Simulation summary

Compound; Symmetry; Method; Remark; Result
hilgardite-3A (Ca2B5O9Cl·H2O); P1; r2SCAN shifted to the HSE06 gap; -; "photon energy at which the direct absorption coefficient reaches 1 μm⁻¹ 7.81 eV; calculated excess of the optical onset over the energy gap 0.75 eV; photon energy at which the direct absorption coefficient reaches 10 μm⁻¹ 8.40 eV; direct contribution to the absorption coefficient at 589 nm 0.00 per μm; ideal solar cell efficiency η (thickness L = 0.5 μm, direct absorption) 0.0 %"
Cs2CoCl4; Pnma; r2SCAN+U+rVV10 shifted to the HSE06 gap; -; "photon energy at which the direct absorption coefficient reaches 1 μm⁻¹ 4.73 eV; calculated excess of the optical onset over the energy gap 0.04 eV; photon energy at which the direct absorption coefficient reaches 10 μm⁻¹ 4.84 eV; direct contribution to the absorption coefficient at 589 nm 0.00 per μm; ideal solar cell efficiency η (thickness L = 0.5 μm, direct absorption) 0.0 %"
SrYInBr6; P-31c; r2SCAN+rVV10 shifted to the HSE06 gap; -; "photon energy at which the direct absorption coefficient reaches 1 μm⁻¹ 4.03 eV; calculated excess of the optical onset over the energy gap 0.25 eV; photon energy at which the direct absorption coefficient reaches 10 μm⁻¹ 4.23 eV; direct contribution to the absorption coefficient at 589 nm 0.00 per μm; ideal solar cell efficiency η (thickness L = 0.5 μm, direct absorption) 0.0 %"
CdZn(SeCN)4; I-4; r2SCAN shifted to the HSE06 gap; -; "photon energy at which the direct absorption coefficient reaches 1 μm⁻¹ 4.48 eV; calculated excess of the optical onset over the energy gap 0.29 eV; photon energy at which the direct absorption coefficient reaches 10 μm⁻¹ 4.59 eV; direct contribution to the absorption coefficient at 589 nm 0.00 per μm; ideal solar cell efficiency η (thickness L = 0.5 μm, direct absorption) 0.0 %"
C28H37N3O9; P1; r2SCAN+rVV10 shifted to the HSE06 gap; -; "photon energy at which the direct absorption coefficient reaches 1 μm⁻¹ 3.04 eV; calculated excess of the optical onset over the energy gap 0.01 eV; direct contribution to the absorption coefficient at 589 nm 0.00 per μm; ideal solar cell efficiency η (thickness L = 0.5 μm, direct absorption) 2.2 %"
RbSrMoF6; Imma; r2SCAN+U shifted to the HSE06 gap; -; "photon energy at which the direct absorption coefficient reaches 1 μm⁻¹ 5.44 eV; calculated excess of the optical onset over the energy gap 1.84 eV; photon energy at which the direct absorption coefficient reaches 10 μm⁻¹ 7.74 eV; direct contribution to the absorption coefficient at 589 nm 0.00 per μm; ideal solar cell efficiency η (thickness L = 0.5 μm, direct absorption) 0.0 %"
Sr2UO5; P2_1/c; r2SCAN shifted to the HSE06 gap; -; "photon energy at which the direct absorption coefficient reaches 1 μm⁻¹ 4.51 eV; calculated excess of the optical onset over the energy gap 0.42 eV; photon energy at which the direct absorption coefficient reaches 10 μm⁻¹ 5.03 eV; direct contribution to the absorption coefficient at 589 nm 0.00 per μm; ideal solar cell efficiency η (thickness L = 0.5 μm, direct absorption) 0.0 %"
C3H10CdCl3N; Pnma; r2SCAN+rVV10 shifted to the HSE06 gap; -; "photon energy at which the direct absorption coefficient reaches 1 μm⁻¹ 6.04 eV; calculated excess of the optical onset over the energy gap 0.27 eV; photon energy at which the direct absorption coefficient reaches 10 μm⁻¹ 6.37 eV; direct contribution to the absorption coefficient at 589 nm 0.00 per μm; ideal solar cell efficiency η (thickness L = 0.5 μm, direct absorption) 0.0 %"
Li2NiO3; C2/m; r2SCAN+U shifted to the HSE06 gap; -; "photon energy at which the direct absorption coefficient reaches 1 μm⁻¹ 3.22 eV; calculated excess of the optical onset over the energy gap 0.34 eV; photon energy at which the direct absorption coefficient reaches 10 μm⁻¹ 3.28 eV; direct contribution to the absorption coefficient at 589 nm 0.00 per μm; ideal solar cell efficiency η (thickness L = 0.5 μm, direct absorption) 2.5 %"
B2S2O9; C2; r2SCAN+rVV10 shifted to the HSE06 gap; -; "photon energy at which the direct absorption coefficient reaches 1 μm⁻¹ 9.67 eV; calculated excess of the optical onset over the energy gap 0.57 eV; photon energy at which the direct absorption coefficient reaches 10 μm⁻¹ 10.23 eV; direct contribution to the absorption coefficient at 589 nm 0.00 per μm; ideal solar cell efficiency η (thickness L = 0.5 μm, direct absorption) 0.0 %"
C6H20Cl4N4; C2/m; r2SCAN+rVV10 shifted to the HSE06 gap; -; "photon energy at which the direct absorption coefficient reaches 1 μm⁻¹ 5.35 eV; calculated excess of the optical onset over the energy gap 0.16 eV; photon energy at which the direct absorption coefficient reaches 10 μm⁻¹ 5.41 eV; direct contribution to the absorption coefficient at 589 nm 0.00 per μm; ideal solar cell efficiency η (thickness L = 0.5 μm, direct absorption) 0.0 %"
CsRb2I3; P-3m1; r2SCAN shifted to the HSE06 gap + SOC; -; "photon energy at which the direct absorption coefficient reaches 1 μm⁻¹ 4.65 eV; calculated excess of the optical onset over the energy gap 0.03 eV; photon energy at which the direct absorption coefficient reaches 10 μm⁻¹ 5.36 eV; direct contribution to the absorption coefficient at 589 nm 0.00 per μm; ideal solar cell efficiency η (thickness L = 0.5 μm, direct absorption) 0.0 %"
C12H8CuN8NiO4; C2/c; r2SCAN+rVV10 shifted to the HSE06 gap; -; "photon energy at which the direct absorption coefficient reaches 1 μm⁻¹ 3.44 eV; calculated excess of the optical onset over the energy gap 0.29 eV; photon energy at which the direct absorption coefficient reaches 10 μm⁻¹ 3.49 eV; direct contribution to the absorption coefficient at 589 nm 0.00 per μm; ideal solar cell efficiency η (thickness L = 0.5 μm, direct absorption) 0.7 %"
thortveitite-type In2Ge2O7; -; r2SCAN shifted to the HSE06 gap; -; "photon energy at which the direct absorption coefficient reaches 1 μm⁻¹ 3.97 eV; calculated excess of the optical onset over the energy gap 0.11 eV; photon energy at which the direct absorption coefficient reaches 10 μm⁻¹ 5.13 eV; direct contribution to the absorption coefficient at 589 nm 0.00 per μm; ideal solar cell efficiency η (thickness L = 0.5 μm, direct absorption) 0.1 %"
Zn(H2PO4)2·2H2O; P2_1/c; r2SCAN+rVV10 shifted to the HSE06 gap; -; "photon energy at which the direct absorption coefficient reaches 1 μm⁻¹ 8.00 eV; calculated excess of the optical onset over the energy gap 0.95 eV; photon energy at which the direct absorption coefficient reaches 10 μm⁻¹ 8.83 eV; direct contribution to the absorption coefficient at 589 nm 0.00 per μm; ideal solar cell efficiency η (thickness L = 0.5 μm, direct absorption) 0.0 %"
Nd(ClO4)3; P6_3/m; r2SCAN shifted to the HSE06 gap; 4f levels left out; "photon energy at which the direct absorption coefficient reaches 1 μm⁻¹ 7.26 eV; calculated excess of the optical onset over the energy gap 0.25 eV; photon energy at which the direct absorption coefficient reaches 10 μm⁻¹ 7.72 eV; direct contribution to the absorption coefficient at 589 nm 0.00 per μm; ideal solar cell efficiency η (thickness L = 0.5 μm, direct absorption) 0.0 %"
Hf2ON2; I4/mmm; r2SCAN shifted to the HSE06 gap; -; "photon energy at which the direct absorption coefficient reaches 1 μm⁻¹ 3.37 eV; calculated excess of the optical onset over the energy gap 0.34 eV; photon energy at which the direct absorption coefficient reaches 10 μm⁻¹ 3.67 eV; direct contribution to the absorption coefficient at 589 nm 0.00 per μm; ideal solar cell efficiency η (thickness L = 0.5 μm, direct absorption) 1.6 %"
Rb3CdBr5; I4/mcm; r2SCAN+rVV10 shifted to the HSE06 gap; -; "photon energy at which the direct absorption coefficient reaches 1 μm⁻¹ 4.28 eV; calculated excess of the optical onset over the energy gap 0.18 eV; photon energy at which the direct absorption coefficient reaches 10 μm⁻¹ 5.21 eV; direct contribution to the absorption coefficient at 589 nm 0.00 per μm; ideal solar cell efficiency η (thickness L = 0.5 μm, direct absorption) 0.0 %"
C26H22Br2N2O2; P-1; r2SCAN+rVV10 shifted to the HSE06 gap; -; "photon energy at which the direct absorption coefficient reaches 1 μm⁻¹ 2.84 eV; calculated excess of the optical onset over the energy gap 0.06 eV; photon energy at which the direct absorption coefficient reaches 10 μm⁻¹ 3.34 eV; direct contribution to the absorption coefficient at 589 nm 0.00 per μm; ideal solar cell efficiency η (thickness L = 0.5 μm, direct absorption) 6.1 %"
Zr(AsO4)F; C2/m; r2SCAN shifted to the HSE06 gap; -; "photon energy at which the direct absorption coefficient reaches 1 μm⁻¹ 6.61 eV; calculated excess of the optical onset over the energy gap 0.11 eV; photon energy at which the direct absorption coefficient reaches 10 μm⁻¹ 6.86 eV; direct contribution to the absorption coefficient at 589 nm 0.00 per μm; ideal solar cell efficiency η (thickness L = 0.5 μm, direct absorption) 0.0 %"
CuCrO4; Imma; r2SCAN+rVV10 shifted to the HSE06 gap; -; "photon energy at which the direct absorption coefficient reaches 1 μm⁻¹ 3.49 eV; calculated excess of the optical onset over the energy gap 0.51 eV; photon energy at which the direct absorption coefficient reaches 10 μm⁻¹ 3.73 eV; direct contribution to the absorption coefficient at 589 nm 0.00 per μm; ideal solar cell efficiency η (thickness L = 0.5 μm, direct absorption) 1.7 %"
C15H11AsOS2; Cc; r2SCAN+rVV10 shifted to the HSE06 gap; -; "photon energy at which the direct absorption coefficient reaches 1 μm⁻¹ 3.33 eV; calculated excess of the optical onset over the energy gap 0.05 eV; photon energy at which the direct absorption coefficient reaches 10 μm⁻¹ 3.40 eV; direct contribution to the absorption coefficient at 589 nm 0.00 per μm; ideal solar cell efficiency η (thickness L = 0.5 μm, direct absorption) 1.9 %"
C12H16K2N12O16Zn; C2/m; r2SCAN+rVV10 shifted to the HSE06 gap; -; "photon energy at which the direct absorption coefficient reaches 1 μm⁻¹ 6.36 eV; calculated excess of the optical onset over the energy gap 0.19 eV; photon energy at which the direct absorption coefficient reaches 10 μm⁻¹ 6.49 eV; direct contribution to the absorption coefficient at 589 nm 0.00 per μm; ideal solar cell efficiency η (thickness L = 0.5 μm, direct absorption) 0.0 %"
Tb2Au5F21; P-1; r2SCAN shifted to the HSE06 gap; 4f levels left out; "photon energy at which the direct absorption coefficient reaches 1 μm⁻¹ 4.21 eV; calculated excess of the optical onset over the energy gap 0.16 eV; photon energy at which the direct absorption coefficient reaches 10 μm⁻¹ 6.10 eV; direct contribution to the absorption coefficient at 589 nm 0.00 per μm; ideal solar cell efficiency η (thickness L = 0.5 μm, direct absorption) 0.0 %"
C12H17KO; P2_1; r2SCAN+rVV10 shifted to the HSE06 gap; -; "photon energy at which the direct absorption coefficient reaches 1 μm⁻¹ 4.27 eV; calculated excess of the optical onset over the energy gap 0.39 eV; photon energy at which the direct absorption coefficient reaches 10 μm⁻¹ 4.35 eV; direct contribution to the absorption coefficient at 589 nm 0.00 per μm; ideal solar cell efficiency η (thickness L = 0.5 μm, direct absorption) 0.0 %"
C15H13ClN4O2; P-1; r2SCAN+rVV10 shifted to the HSE06 gap; -; "photon energy at which the direct absorption coefficient reaches 1 μm⁻¹ 3.40 eV; calculated excess of the optical onset over the energy gap 0.02 eV; photon energy at which the direct absorption coefficient reaches 10 μm⁻¹ 3.57 eV; direct contribution to the absorption coefficient at 589 nm 0.00 per μm; ideal solar cell efficiency η (thickness L = 0.5 μm, direct absorption) 1.6 %"
C15H10ClFO3S; P-1; r2SCAN+rVV10 shifted to the HSE06 gap; -; "photon energy at which the direct absorption coefficient reaches 1 μm⁻¹ 4.32 eV; calculated excess of the optical onset over the energy gap 0.11 eV; photon energy at which the direct absorption coefficient reaches 10 μm⁻¹ 4.42 eV; direct contribution to the absorption coefficient at 589 nm 0.00 per μm; ideal solar cell efficiency η (thickness L = 0.5 μm, direct absorption) 0.0 %"
Cs2LaAcO4; P2/m; r2SCAN shifted to the HSE06 gap; -; "photon energy at which the direct absorption coefficient reaches 1 μm⁻¹ 4.11 eV; calculated excess of the optical onset over the energy gap 0.44 eV; photon energy at which the direct absorption coefficient reaches 10 μm⁻¹ 5.58 eV; direct contribution to the absorption coefficient at 589 nm 0.00 per μm; ideal solar cell efficiency η (thickness L = 0.5 μm, direct absorption) 0.1 %"
Sb3O4F; P2/c; r2SCAN shifted to the HSE06 gap; -; "photon energy at which the direct absorption coefficient reaches 1 μm⁻¹ 3.93 eV; calculated excess of the optical onset over the energy gap 0.21 eV; photon energy at which the direct absorption coefficient reaches 10 μm⁻¹ 4.30 eV; direct contribution to the absorption coefficient at 589 nm 0.00 per μm; ideal solar cell efficiency η (thickness L = 0.5 μm, direct absorption) 0.1 %"
FeMoO4F; P4/nmm; r2SCAN+U shifted to the HSE06 gap; -; "photon energy at which the direct absorption coefficient reaches 1 μm⁻¹ 3.68 eV; calculated excess of the optical onset over the energy gap 0.38 eV; photon energy at which the direct absorption coefficient reaches 10 μm⁻¹ 4.22 eV; direct contribution to the absorption coefficient at 589 nm 0.00 per μm; ideal solar cell efficiency η (thickness L = 0.5 μm, direct absorption) 0.8 %"
Ca2CrF6; P42/mnm; r2SCAN+U shifted to the HSE06 gap; -; "photon energy at which the direct absorption coefficient reaches 1 μm⁻¹ 6.48 eV; calculated excess of the optical onset over the energy gap 2.90 eV; photon energy at which the direct absorption coefficient reaches 10 μm⁻¹ 8.92 eV; direct contribution to the absorption coefficient at 589 nm 0.00 per μm; ideal solar cell efficiency η (thickness L = 0.5 μm, direct absorption) 0.2 %"
CaC2O4; Pmna; r2SCAN shifted to the HSE06 gap; -; "photon energy at which the direct absorption coefficient reaches 1 μm⁻¹ 5.48 eV; calculated excess of the optical onset over the energy gap 0.55 eV; photon energy at which the direct absorption coefficient reaches 10 μm⁻¹ 6.30 eV; direct contribution to the absorption coefficient at 589 nm 0.00 per μm; ideal solar cell efficiency η (thickness L = 0.5 μm, direct absorption) 0.0 %"